DFT results

Ba₂O₆PbRu (space group P4/mmm, No. 123) | HSE06 (remark: another spin order may be lower) | total spin moment per formula unit 3.04 μB
La2YMn3P3O3 (space group P4/nmm) | r2SCAN | total spin moment 0.00 μB/formula unit